{"formula": "BaBi2O6", "sg": "P-31m", "case": "start: r²SCAN", "xc": "GW (G0W0 from r2SCAN)", "calculated band gap E_g [eV]": 3.18, "measured": "optical gap 2.6 eV (diffuse reflectance)"}
{"formula": "Hf2Zr3Ir3N", "sg": "P6_3/mcm", "xc": "DFT (r2SCAN)", "calculated band gap E_g [eV]": 0.00}